According to MS2, monoclinic perovskite BiMnO3 [#15] has a unit cell volume (Z = 8) of 490.8 Å³. According to DFT (PBEsol), MgCdZnO3 [#186] has a volume of the unit cell of 158.0 Å³, a number of formula units Z of 2 and a volume per atom of 13.16 Å³. At the r2SCAN+rVV10 level, NaMo2O4 [#62] shows a unit cell volume (28 atoms) of 288.4 Å³. According to DFT (PBEsol), Sr2Bi2O5 [#62] has a unit-cell volume of 668.9 Å³, a number of atoms in the cell of 36 and a volume per atom of 18.58 Å³.